{"formula": "K₂NiOsO₆", "sg": "Fm3̄m", "xc": "r2SCAN", "magnetic moment per formula unit [μB]": 0.00}
{"formula": "YBe₂Al₃", "sg": "P6/mmm", "xc": "r2SCAN", "net magnetic moment [μB/formula unit]": 0.00}
{"formula": "Hf2ZrN4", "sg": "Pnma", "xc": "r2SCAN+rVV10", "net moment [μB/formula unit]": 0.00}
{"formula": "BaMnSb", "sg": "P4/nmm", "xc": "PBEsol", "remark": "not the ground state", "total magnetic moment [μB/formula unit]": 3.93}
{"formula": "Ca₈Y₇Bi₈ZrSe₃₂", "sg": "C2/m", "xc": "HSEsol", "total magnetic moment [μB/formula unit]": 0.00}
{"formula": "LaPd", "sg": "I4₁/amd", "xc": "r2SCAN", "net magnetic moment [μB/formula unit]": 0.00}
{"formula": "Fe₂AlSi₃", "sg": "P4/nmm", "xc": "r2SCAN", "magnetic moment per formula unit [μB]": 0.00}
{"formula": "Ti₂SnO₆", "sg": "P4₂/mnm", "xc": "r2SCAN+rVV10", "net moment [μB per formula unit]": 0.00}